DFT results

r2SCAN gives tetragonal Ru2TaGe (I4/mmm) a mean atomic volume of 14.7 Å^3/atom. r2SCAN predicts that orthorhombic Mo2RhIr5 (Amm2) has an Im ε_inter at ħω = 3 eV of 40 and an Im ε_inter at ħω = 5 eV of 11. r2SCAN gives monoclinic RbInF4·2H2O (C2/c) a nearest-neighbour O–H distance of 1.00 Å, a nearest-neighbour H–F distance of 1.52 Å, a nearest-neighbour In–F distance of 2.07 Å and a nearest-neighbour Rb–F distance of 2.86 Å. PBE gives rock-salt strontium telluride a c33 of 75.2 GPa, a c44 of 14.8 GPa and a c66 of 14.8 GPa. r2SCAN gives hexagonal Dy3WO6(BO3) (P63) a √⟨u²⟩ per Cartesian component for Dy at 0 K of 0.031 Å, a √⟨u²⟩ per Cartesian component for W at 0 K of 0.026 Å, a √⟨u²⟩ per Cartesian component for B at 0 K of 0.051 Å and a √⟨u²⟩ per Cartesian component for O at 0 K of 0.055 Å. PET-OMat-S (machine-learned potential) predicts that trigonal Fe2Co5Ni3 (P3m1) has a lowest zone-center optical phonon frequency (negative if imaginary) of 37.12 cm-1. HSE06+D3 gives CS2 (P42/mnm) (remark: doubtful) a hole effective mass (harmonic mean over directions) of 1.132 m_0. PBEsol predicts that KZn2InSe4 (I222) has a lowest zone-center optical phonon frequency (negative if imaginary) of -61.18 cm-1, a relative permittivity εr (electronic contribution, averaged over directions) of 6.783 and a long-wavelength index of refraction (isotropic average) of 2.604. r2SCAN+rVV10 predicts that Ba8AgP5 (P21/m) has a net magnetization of 0.00 μB per atom. r2SCAN gives orthorhombic Sr2PdCuGa4 (Amm2) a modulus of elasticity in shear of 27.8 GPa, an elastic modulus of 71.8 GPa, a Poisson ratio of 0.29, a calculated density of 6.07 g/cm^3, a bulk modulus of 55.3 GPa and a universal anisotropy index (5G_V/GR + KV/KR − 6) of 0.81. r2SCAN gives monoclinic RhSnSb (P21/c) an abs. cross section per particle volume (small sphere in water, 400–700 nm) of 7.3 μm²/μm³ and an abs. cross section per particle volume (small sphere in water, 700–1350 nm) of 4.9 μm²/μm³. r2SCAN gives Sc3Mg3In2 (Pm) a formation energy of -0.31 eV/atom. r2SCAN+rVV10 shifted to the HSE06 gap gives monoclinic K3GeSe3 (C2/m) a long-wavelength refractive index of 2.10, a high-frequency dielectric constant of 4.43, a n(589 nm) of 2.24, a long-wavelength Δn of 0.062, a birefringence value (Δn) at λ = 589 nm of 0.031 and an Abbe value of 9.2. r2SCAN gives monoclinic MoRhPt3 (Cm) a reflectance (λ = 450 nm) of 70 %, a reflectance (λ = 550 nm) of 69 %, a reflectance (λ = 633 nm) of 69 % and a reflectance (λ = 650 nm) of 69 %. r2SCAN predicts that monoclinic Ba3YPtRuO9 (C2/m) (600 K) has a κ_lat of 1.2 W/mK, an isotopically pure lattice thermal conductivity of 1.2 W/mK, a lattice thermal conductivity of a polycrystal with 100 nm grains of 1.1 W/mK, a thermal diffusivity α (lattice only) of 0.45 mm²/s, a CV per unit volume of 2.64 MJ/(m³ K) and an anharmonic phonon line width in % of frequency (heat-capacity-weighted average) of 5.2. r2SCAN gives orthorhombic UNi5Si3 (Pnma) a U 6d PDOS at EF (states/eV/U atom) of 0.60, a U 5f PDOS at EF (states/eV/U atom) of 1.55, a Ni 3d PDOS at EF (states/eV/Ni atom) of 0.54 and a Si 3p PDOS at EF (states/eV/Si atom) of 0.29.